Calculated properties

C5H4N2O5Pb [P2_1/c] by r²SCAN+rVV10 -> elastic constant (C46) 8.8 GPa
FeNi2Pt6 [P42/mnm] by r2SCAN -> site moments (Fe) 3.47 μB, site moments (Ni) 0.99 μB
BiO4Yb [P2/c] by r2SCAN -> largest spin moment within a sphere 0.93 μB
InAs(111)A on a hexagonal MoS2(0001) substrate by r²SCAN+rVV10 with HSE06 band edges -> valence offset (film less substrate) 1.02 eV, conduction offset (film less substrate) -0.138 eV
dithallium carbonate (Tl2CO3) [C2/m] by r²SCAN+rVV10 -> mean Bader charge (Tl) 0.76 e, mean Bader charge (C) 2.31 e, mean Bader charge (O) -1.28 e
VNiSi2 [I4/mmm] by r2SCAN -> formation energy -0.2 eV/atom
Co2Cu2NiPt [P4/mmm], +1% biaxial (001) strain at constant perpendicular cell length by PBEsol -> lowest optical phonon at the zone centre (negative if imaginary) 86.36 cm⁻¹
TiN(100) grown on CsPbF3(100) by r²SCAN+rVV10 -> shortest distance across 2.10 Å